Q: What does r2SCAN give for Co₂YSi₂ (No. 139)?
A: The 11 component of the elastic stiffness tensor in Voigt notation is 288 GPa, the 12 component of the elastic stiffness tensor in Voigt notation is 98.2 GPa, the 13 component of the elastic stiffness tensor in Voigt notation is 99.5 GPa, the 33 component of the elastic stiffness tensor in Voigt notation is 247 GPa, the 44 component of the elastic stiffness tensor in Voigt notation is 124 GPa and the 66 component of the elastic stiffness tensor in Voigt notation is 132 GPa.

Q: What does r2SCAN+rVV10 shifted to the HSE06 gap give for GeH₃SBr₃ (No. 7)?
A: The long-wavelength index of refraction is 2.22, the ε_inf is 4.94, the optical constant n at 589 nm is 2.54, the long-wavelength Δn is 0.124, the birefringence at a wavelength of 589 nm is 0.299 and the photon energy at which the direct absorption coefficient reaches 1 μm⁻¹ is 1.99 eV.